{"formula": "CsCaAlF6", "sg": "Imma", "xc": "DFT-r2SCAN", "effective electron mass in the a direction [m_e]": 0.51, "electron effective mass along b [m_e]": 0.53, "effective electron mass in the c direction [m_e]": 0.53}
{"formula": "Ca4PdGa3", "sg": "Pmm2", "case": "(001) surface, Ca-terminated, with Ga, Ga, Ca and Ca beneath", "xc": "DFT-r2SCAN", "WF [eV]": 2.78}
{"formula": "WMo2", "sg": "P-3m1", "xc": "DFT-r2SCAN", "electric field gradient (EFG) Vzz at tungsten nuclei [×10²¹ V/m²]": -1.98, "tungsten electric field gradient (EFG) asymmetry parameter": 0.00, "electric field gradient (EFG) Vzz at molybdenum nuclei [×10²¹ V/m²]": 0.44, "molybdenum electric field gradient (EFG) asymmetry parameter": 0.00, "Mo quadrupolar coupling constant CQ (absolute value) [MHz]": 0.235, "highest nuclear quadrupole resonance frequency of molybdenum [MHz]": 0.071}
{"formula": "SrPdCu4", "sg": "F-43m", "xc": "DFT-r2SCAN", "ħω_p [eV]": 4.48, "root-mean-square Fermi velocity [×10⁵ m/s]": 7.09, "interconnect figure of merit ρλ [×10⁻¹⁶ Ω m²]": 17.5}
{"formula": "Rb3LaEr2Te6", "sg": "C2/m", "xc": "r2SCAN+rVV10", "remark": "4f levels left out", "convex hull distance ΔE_hull [meV/atom]": 6, "crystal density [g/cm3]": 5.52}
{"formula": "K(IF5)2(HF2)", "sg": "I4/mcm", "xc": "DFT-HSE06", "ion-clamped dielectric constant": 2.07, "optical index n": 1.44, "birefringence magnitude": 0.044, "normal-incidence reflectivity from ε∞": 0.033, "electronic part of the polarisability (αel) [Å³ per formula unit]": 16.0}
{"formula": "MnRuPtAl", "sg": "F-43m", "xc": "r2SCAN + SOC", "Ru orbital moment for magnetization along [1 −1 1] [μ_B]": -0.025, "Ru orbital moment for magnetization along [110] [μ_B]": -0.019}
{"formula": "PbSn3S6", "sg": "P21/m", "xc": "r2SCAN+rVV10", "calculated minimum direct band gap [eV]": 0.43, "calculated SOC-corrected band gap [eV]": 0.39}
{"formula": "CdSeCl", "sg": "P2/m", "xc": "r2SCAN + SOC", "spin splitting of the valence band [meV]": 0.00, "valence-band spin-splitting coefficient α [eV Å]": 0.00, "conduction band spin-splitting energy [meV]": 0.00, "SOC-induced spin-splitting parameter α (conduction band) [eV Å]": 0.00}
{"formula": "Pd3Bi2Se", "sg": "C2/c", "xc": "DFT-r2SCAN", "real permittivity ε′ at 633 nm": -10, "imaginary permittivity ε″ at 633 nm": 25}
{"formula": "LaY2ScSe6", "sg": "R3", "xc": "r2SCAN + SOC", "valence-band ΔSO [eV]": 0.40, "spin splitting of the valence band [meV]": 0.00, "valence-band spin-splitting coefficient α [eV Å]": 0.09, "conduction band spin-splitting energy [meV]": 2}
{"formula": "Ga2S3", "sg": "Cm", "case": "temp. 600 K", "xc": "r2SCAN+rVV10", "lattice heat conductivity [W/m-K]": 3.9, "κL (isotopically pure) [W/m-K]": 3.9, "κL at 100 nm grain size [W/m-K]": 2.7, "lattice component of thermal diffusivity [mm²/s]": 2.3, "volumetric heat capacity at constant volume [MJ/(m³ K)]": 1.71, "anharmonic linewidth/frequency (heat-capacity-weighted, %)": 2.2}
{"formula": "melt-quenched amorphous Ag25Sb14Ge9Te52", "xc": "r2SCAN+rVV10", "remark": "a learned potential made the glass; this method failed its lab check; its conductivities tend to be low", "Allen-Feldman thermal conductivity at 300 K [W/m-K]": 0.172, "thermal diffusivity coefficient at 300 K [mm²/s]": 0.126}
{"formula": "ScGe3As5", "sg": "P3m1", "xc": "r2SCAN+rVV10", "crystal density [g/cm3]": 5.14, "signed distance to the hull of all other phases (positive above) [meV/atom]": 41, "crystal binding energy relative to isolated atoms [eV atom⁻¹]": 3.88, "total density of states (TDOS) at EF [per eV per atom]": 0.08}
{"formula": "Cu2MoO4", "sg": "Fd-3m", "case": "holes", "xc": "r2SCAN + SOC", "remark": "The undoped crystal's own electrons and holes change the coefficient by 10 μV/K or more up to 10¹⁸ per cm³ at 600 K and up to 10²⁰ at 900 K, and the second set's often at heavier doping and lower temperature too. Those values, of which some even have their sign reversed, hang on the gap, and on giving electrons and holes the same relaxation time. r2SCAN usually makes a gap too narrow. HSE06 gives these bands a gap of 1.94 eV", "thermopower at 900 K for a doping level of 1e+18 cm⁻³ [μV/K]": -304, "thermopower at 900 K for a doping level of 1e+19 cm⁻³ [μV/K]": 164, "thermopower at 900 K for a doping level of 1e+20 cm⁻³ [μV/K]": 502, "thermopower at 900 K for a doping level of 1e+21 cm⁻³ [μV/K]": 317}
{"formula": "PrCuSi", "sg": "P63/mmc", "xc": "DFT-r2SCAN", "G-modulus [GPa]": 51.2, "E [GPa]": 130, "Poisson's coefficient ν": 0.27, "crystal density [g/cm3]": 6.20, "bulk modulus B [GPa]": 91.3, "universal elastic anisotropy (AU)": 0.50}